{"compound": "orthorhombic BeSr2O3", "space_group": "Cmce", "method": "r2SCAN+SOC", "spin splitting of the valence band [meV]": 0.00, "valence-band linear Rashba/Dresselhaus spin-splitting coefficient [eV Å]": 0.00, "conduction-band spin splitting [meV]": 0.00, "conduction-band spin-splitting coefficient α [eV Å]": 0.00}
{"compound": "monoclinic CuAsF5", "space_group": "C2/c", "method": "HSE06", "theoretical energy gap [eV]": 4.70}
{"compound": "monoclinic BaSeO3", "space_group": "P2_1/m", "system": "holes", "method": "HSE06+SOC", "thermoelectric power (TEP) at 900 K with doping of 1e+18 per cubic centimetre [μV/K]": 776, "thermoelectric power (TEP) at 900 K with doping of 1e+19 per cubic centimetre [μV/K]": 577, "thermoelectric power (TEP) at 900 K with doping of 1e+20 per cubic centimetre [μV/K]": 380, "thermoelectric power (TEP) at 900 K with doping of 1e+21 per cubic centimetre [μV/K]": 187}
{"compound": "Al3Li4Ge3O12Cl sodalite", "method": "r2SCAN", "remark": "signs depend on the cell's orientation", "second harmonic generation (SHG) coefficient d14 [pm/V]": 0.53}